Task: estimate the PET-OMat-S (machine-learned potential) result for tetragonal SrVBi₂ in I4/mmm.
Answer: unit cell volume 487.5 Å³ and number of formula units Z 4

Task: estimate the revPBE+D3 result for rock-salt HfC in Fm-3m.
Answer: unit cell volume (Z = 4) 98.08 Å³

Q: What does r2SCAN give for ScNbN2 in P63/mmc?
A: The unit cell volume (Z = 2) is 86.40 Å³.

Q: What does r2SCAN give for orthorhombic VFe₂B₄ in Immm?
A: The unit cell volume is 111.4 Å³, the number of formula units Z is 2 and the volume per atom is 7.960 Å³.

Q: What does r2SCAN give for tetragonal Mg₂AuGaSe₄ in I4̄2m?
A: The unit cell volume (16 atoms) is 404.4 Å³.

Task: estimate the r²SCAN+rVV10 result for Cs2KTlO3 in C2/m.
Answer: unit cell volume (Z = 4) 649.3 Å³ and volume per atom 23.19 Å³

Q: What does rVV10 give for hexagonal vanadium disulfide in P6₃mc?
A: The unit cell volume (Z = 2) is 107.1 Å³.

Q: What does PBE give for BiVO4 in Ama2?
A: The unit cell volume (24 atoms) is 369.4 Å³.

Q: What does LDA give for rock salt aluminum arsenide in Fm3̄m?
A: The unit cell volume is 142.5 Å³ and the number of formula units Z is 4.

Q: What does rev-vdW-DF2 give for B20 PtAl?
A: The unit cell volume (Z = 4) is 117.9 Å³.

Q: What does r2SCAN give for hexagonal LiRhCu₆ in P6̄m2?
A: The unit cell volume is 95.52 Å³ and the number of formula units Z is 1.

Q: What does LDA give for CsTlBr2 in R-3m?
A: The unit cell volume (hexagonal axes) is 452.9 Å³, the number of formula units Z is 3 and the volume per atom is 37.74 Å³.